Calculated properties

| Formula | Space group | Method | Electron effective mass [m₀] |
|---|---|---|---|
| KAg<sub>2</sub>FeV<sub>2</sub>O<sub>8</sub> | P-3 | r2SCAN+U | 5.20 |